Calculated properties

HSE06 hybrid DFT gives descloizite (lead zinc vanadate hydroxide) a calculated band gap E$_{g}$ of 4.12 eV. HSE06 hybrid DFT predicts that monoclinic CoCdTl$_{2}$F$_{6}$ [P2/m] has a calculated band gap E$_{g}$ of 3.73 eV. CAM-B3LYP gives chalcopyrite FeAgSe$_{2}$ [I$\bar{4}$2d] (at the r2SCAN geometry) a calculated band gap E$_{g}$ of 4.30 eV. When it is measured, the band gap is 0.23 eV (chalcopyrite). DFT (PBEsol) predicts that Y2Cu6Al [P-3m1] has a calculated band gap E$_{g}$ of 0.00 eV. HISS predicts that rhombohedral AuYSTe [R$\bar{3}$m] has a calculated band gap E$_{g}$ of 0.82 eV. r²SCAN+rVV10 predicts that a (110) slab of tetragonal MoWNb$_{2}$ [P4/mmm] (d$_{slab}$ = 4.5 Å) has a calculated band gap E$_{g}$ of 0.00 eV. HSE06 hybrid DFT predicts that triclinic MgCrVP$_{2}$O$_{10}$H$_{2}$ [P$\bar{1}$] has a calculated band gap E$_{g}$ of 3.26 eV. HSE06 hybrid DFT gives tetragonal ZrSrO$_{2}$S [P4mm] a calculated band gap E$_{g}$ of 4.17 eV. DD-RSH-CAM gives trigonal AlCdCrF$_{6}$ [P312] a calculated band gap E$_{g}$ of 5.26 eV. r2SCAN meta-GGA gives orthorhombic Zn$_{3}$MgBa$_{2}$ [Cmcm] a calculated band gap E$_{g}$ of 0.00 eV. HSE06 hybrid DFT predicts that monoclinic NpHgK$_{2}$O$_{6}$ [C2/m] has a calculated band gap E$_{g}$ of 0.43 eV. DFT (PBEsol) gives hexagonal InZr$_{2}$N [P6$_{3}$/mmc] (+1.5% biaxial strain in (0001), no Poisson relaxation) a calculated band gap E$_{g}$ of 0.00 eV.